{"formula": "AuReO4", "sg": "I-4", "xc": "MACE-MPA-0 (machine-learned potential)", "remark": "doubtful: it relaxed to a cell whose proportions differ from the given one's by over 8%", "lowest optical phonon at the zone centre (negative if imaginary) [cm⁻¹]": -84.20}
{"formula": "CaFe2Al3", "sg": "P4/mmm", "case": "+3.38% shear deformation between [110] and [001]", "xc": "r2SCAN", "lowest optical phonon at the zone centre (negative if imaginary) [cm⁻¹]": 116.9}
{"formula": "PdNi2In", "sg": "P4/mmm", "xc": "HSE03", "remark": "doubtful: it relaxed to a cell whose proportions differ from the given one's by over 8%", "lowest optical phonon at the zone centre (negative if imaginary) [cm⁻¹]": 106.0}
{"formula": "TaNb2Mo2Rh", "sg": "I4mm", "xc": "r2SCAN", "lowest optical phonon at the zone centre (negative if imaginary) [cm⁻¹]": 70.58}
{"formula": "Sn2PtSe6", "sg": "P-31m", "case": "under biaxial strain of +1.5% in the (0001) plane", "xc": "r2SCAN+rVV10", "lowest optical phonon at the zone centre (negative if imaginary) [cm⁻¹]": 57.04}
{"formula": "rock-salt GaTe", "sg": "Fm-3m", "case": "-3% uniaxial strain along [111], other dimensions held", "xc": "HSE06", "lowest optical phonon at the zone centre (negative if imaginary) [cm⁻¹]": 84.68}
{"formula": "MgZn5O6", "sg": "P3m1", "xc": "PBEsol", "lowest optical phonon at the zone centre (negative if imaginary) [cm⁻¹]": 51.20}
{"formula": "SrVAsO6", "sg": "P312", "xc": "PBEsol", "lowest optical phonon at the zone centre (negative if imaginary) [cm⁻¹]": -81.09}
{"formula": "SrMgZnSi2", "sg": "I-4m2", "xc": "PBEsol", "lowest optical phonon at the zone centre (negative if imaginary) [cm⁻¹]": 96.10, "resistivity from phonons at 300 K (in the basal plane) [μΩ cm]": 39.01, "resistivity from phonons at 300 K (along c) [μΩ cm]": 38.32, "electron-phonon coupling constant λ": 0.322, "electrons' mean free path at 300 K [nm]": 8.445}
{"formula": "Sr2Cu2SSeF2", "sg": "P4mm", "xc": "SevenNet-l3i5 (machine-learned potential)", "lowest optical phonon at the zone centre (negative if imaginary) [cm⁻¹]": 54.85}
{"formula": "GaAl3B2As6", "sg": "P3m1", "xc": "PET-OMAD-S (machine-learned potential)", "lowest optical phonon at the zone centre (negative if imaginary) [cm⁻¹]": 43.26, "mean lattice thermal conductivity at 300 K [W/(m K)]": 19.71, "lattice thermal conductivity across the c axis at 300 K [W/(m K)]": 22.32, "lattice thermal conductivity along the c axis at 300 K [W/(m K)]": 14.48, "mean lattice thermal conductivity at 300 K with a single isotope of each element [W/(m K)]": 19.95}
{"formula": "delta-GaSe", "sg": "P63mc", "case": "-1% uniaxial strain along [1-100]", "xc": "r2SCAN+D3(BJ)", "lowest optical phonon at the zone centre (negative if imaginary) [cm⁻¹]": 12.25}
{"formula": "ordered Mg0.5Zn0.5Pt3", "sg": "Fm-3m", "xc": "HSE06", "lowest optical phonon at the zone centre (negative if imaginary) [cm⁻¹]": 71.21}
{"formula": "Pb5Se4Te", "sg": "Immm", "xc": "r2SCAN", "lowest optical phonon at the zone centre (negative if imaginary) [cm⁻¹]": -26.07}
{"formula": "TeSe2", "sg": "R-3m", "xc": "r2SCAN+D3(BJ)", "lowest optical phonon at the zone centre (negative if imaginary) [cm⁻¹]": 75.54}
{"formula": "PbO", "sg": "Pnma", "case": "P = 2 GPa", "xc": "rVV10", "lowest optical phonon at the zone centre (negative if imaginary) [cm⁻¹]": 17.79}
{"formula": "AsPO2F6", "sg": "P-1", "case": "P = 8 GPa", "xc": "HSE06+D3(BJ)", "lowest optical phonon at the zone centre (negative if imaginary) [cm⁻¹]": 64.24}
{"formula": "MgIn2Se4", "sg": "I-42m", "xc": "LDA", "lowest optical phonon at the zone centre (negative if imaginary) [cm⁻¹]": 64.52}
{"formula": "Ge2Sn4Se5Te", "sg": "P3m1", "case": "under biaxial strain of -1.5% in the (11-20) plane", "xc": "r2SCAN", "lowest optical phonon at the zone centre (negative if imaginary) [cm⁻¹]": 23.57}
{"formula": "Mg2LaAs2", "sg": "P-3m1", "xc": "SOGGA", "lowest optical phonon at the zone centre (negative if imaginary) [cm⁻¹]": 120.1}
{"formula": "cubic TiS2", "case": "+6.75% shear deformation between [110] and [001]", "xc": "GFN1-xTB (tight binding)", "lowest optical phonon at the zone centre (negative if imaginary) [cm⁻¹]": -39.06}
{"formula": "Y2Fe4Si3Ge", "sg": "Amm2", "case": "-2.4% biaxial strain in the (001) plane", "xc": "PBEsol", "lowest optical phonon at the zone centre (negative if imaginary) [cm⁻¹]": 97.27}
{"formula": "AgBC4N4", "sg": "P-43m", "case": "uniaxially strained by -3% along [001]", "xc": "r2SCAN", "lowest optical phonon at the zone centre (negative if imaginary) [cm⁻¹]": 35.15, "mean electronic relative permittivity": 2.440, "long-wavelength refractive index (mean over directions)": 1.562, "birefringence (extraordinary less ordinary index)": -0.018}
{"formula": "Ga3Al2AsBi4", "sg": "Imm2", "case": "lattice parameters set to Ga3Al2AsSb4 values", "xc": "PBEsol", "lowest optical phonon at the zone centre (negative if imaginary) [cm⁻¹]": 15.27}
{"formula": "TaIr2Cu", "sg": "I4/mmm", "case": "under biaxial strain of +0.8% in the (001) plane", "xc": "HSE06", "lowest optical phonon at the zone centre (negative if imaginary) [cm⁻¹]": 137.3}
{"formula": "MgPt5P", "sg": "P4/mmm", "xc": "HSEsol", "lowest optical phonon at the zone centre (negative if imaginary) [cm⁻¹]": 72.77}
{"formula": "Ta2Mn3Si", "sg": "R-3m", "xc": "r2SCAN", "lowest optical phonon at the zone centre (negative if imaginary) [cm⁻¹]": 148.7}
{"formula": "Rb2SCl4IBr", "sg": "I4mm", "xc": "PBEsol", "lowest optical phonon at the zone centre (negative if imaginary) [cm⁻¹]": 18.48}
{"formula": "WAuNi2", "sg": "I-4m2", "xc": "PBEsol", "lowest optical phonon at the zone centre (negative if imaginary) [cm⁻¹]": 123.5}
{"formula": "CaMg2P2O8", "sg": "P-3", "xc": "r2SCAN", "lowest optical phonon at the zone centre (negative if imaginary) [cm⁻¹]": 93.42, "mean lattice thermal conductivity at 300 K [W/(m K)]": 3.236, "lattice thermal conductivity across the c axis at 300 K [W/(m K)]": 3.320, "lattice thermal conductivity along the c axis at 300 K [W/(m K)]": 3.069, "mean lattice thermal conductivity at 300 K with a single isotope of each element [W/(m K)]": 3.246}
{"formula": "Cr3WSb8", "sg": "P422", "case": "under biaxial strain of -2.4% in the (110) plane", "xc": "r2SCAN", "lowest optical phonon at the zone centre (negative if imaginary) [cm⁻¹]": 46.84}
{"formula": "InVO4", "sg": "Cmcm", "xc": "r2SCAN", "lowest optical phonon at the zone centre (negative if imaginary) [cm⁻¹]": 107.7}